Calculated properties

Ca1 I1 O6 Tl1 (P312, No. 149) by PBEsol => unit cell volume 126.9 Å³, number of atoms in the cell 9
B1 cadmium telluride by LDA => unit cell volume 213.0 Å³, number of formula units Z 4
Br3 K1 Sr1 (Cmcm, No. 63) by SevenNet-l3i5 (machine-learned potential) => unit cell volume 740.7 Å³, number of atoms in the cell 20
ThCr2Si2-type LaCo2P2 by PBEsol => unit cell volume 153.7 Å³, number of atoms in the cell 10
Fe5 Mn1 Pt4 (P4/m, No. 83) by PET-OMat-S (machine-learned potential) => unit cell volume 133.2 Å³, number of formula units Z 1
ordered Ge0.75Sn0.25O2 (C2/m, No. 12) by r2SCAN => unit cell volume 240.1 Å³, number of atoms in the cell 24
cubic BaFeO3 (Pm-3m) by PET-OMat-S (machine-learned potential) => unit cell volume 65.30 Å³, number of formula units Z 1, volume per atom 13.06 Å³
As2 Sr1 (P21/c, No. 14) by r²SCAN+rVV10 => unit cell volume (18 atoms) 489.4 Å³
Bi2 O8 Sb1 Ta1 (Cm, No. 8) by PBEsol => unit cell volume 326.1 Å³, number of formula units Z 2
La6PtTe5 (C2/m) by r²SCAN+rVV10 => unit cell volume (Z = 2) 793.0 Å³
wurtzite cadmium(II) sulfide by Stillinger-Weber (force field) => unit cell volume (4 atoms) 99.33 Å³
ZnTe (F-43m) by PBEsol => unit cell volume 223.5 Å³, number of formula units Z 4, volume per atom 27.93 Å³
As2 Ga3 In3 N4 (P3m1, No. 156) by PET-MAD-S 1.6 (machine-learned potential) => unit cell volume 202.6 Å³, number of formula units Z 1
Co1 Cu2 Ni1 (P4/mmm, No. 123) by EAM (force field) => unit cell volume 45.52 Å³, number of atoms in the cell 4
F6 Mn1 Ni1 (R-3, No. 148) by HSE06 => unit cell volume (hexagonal axes, 24 atoms) 292.8 Å³, volume per atom 12.20 Å³
Ag2 Au1 Cs4 Cu1 Te4 (Imm2, No. 44) by rev-vdW-DF2 => unit cell volume 889.6 Å³, number of atoms in the cell 24
PtPdSi (F-43m) by LDA => unit cell volume (Z = 4) 179.4 Å³
Ni1 Pt1 (Pmmn, No. 59) by optPBE-vdW => unit cell volume 54.76 Å³, number of formula units Z 2, volume per atom 13.69 Å³
Lu3 S1 Sb2 (P-3m1, No. 164) by HSE06 => unit cell volume 151.2 Å³, number of atoms in the cell 6
Pb1 Se3 Sn1 Tl2 (Cm, No. 8) by LDA => unit cell volume (Z = 2) 390.3 Å³
K2S2 (P-62m) by r²SCAN+rVV10 => unit cell volume (12 atoms) 357.2 Å³
Hf6ZrTiP2 (P4/mmm) by HSE06 => unit cell volume (10 atoms) 226.2 Å³
Ru2 Sb2 Sc1 (I4/mmm, No. 139) by r2SCAN => unit cell volume (Z = 2) 203.7 Å³
Fe4 Ga1 Sb1 (P-62m, No. 189) by PBEsol => unit cell volume 267.7 Å³, number of formula units Z 3
Al3 As2 N1 (I-4m2, No. 119) by PBEsol => unit cell volume 212.3 Å³, number of formula units Z 2, volume per atom 17.70 Å³
MgZnGe2O6 (Cm) by PBEsol => unit cell volume 221.5 Å³, number of atoms in the cell 20, volume per atom 11.07 Å³
O9 Sc1 V3 (C2/c, No. 15) by r2SCAN => unit cell volume (Z = 4) 854.9 Å³, volume per atom 16.44 Å³
Li1 Np1 O6 Pa1 (P-31c, No. 163) by r2SCAN => unit cell volume (18 atoms) 236.5 Å³
chromium silicon telluride (R-3, No. 148) by rev-vdW-DF2 => unit cell volume (hexagonal axes) 820.5 Å³, number of formula units Z 6
hematite (iron sesquioxide) by HSEsol => unit cell volume (hexagonal axes, Z = 6) 293.4 Å³, volume per atom 9.780 Å³
K4 Np1 S5 (I4/m, No. 87) by r²SCAN+rVV10 => unit cell volume 557.2 Å³, number of atoms in the cell 20
Cd1 Pt5 (Cmmm, No. 65) by PBEsol => unit cell volume 186.1 Å³, number of formula units Z 2